1. Ge1 O8 Si1 Ti2 in I-4m2, #119: rVV10 cell volume 251.0 Å³, number of formula units Z 2